Simulation summary

Task: estimate the PBEsol+DMFT result for Cd5Ru6P [#71] (at 5 GPa).
Answer: γ 55.15 mJ/(mol K²)